ordered Cs2S0.5Te0.5 (R-3m, No. 166) by PBEsol -> softest optical mode frequency at q = 0 (negative if unstable) 30.89 cm⁻¹, average high-frequency dielectric constant 3.676, n∞ (orientational average) 1.917, optical birefringence (extraordinary minus ordinary) 0.007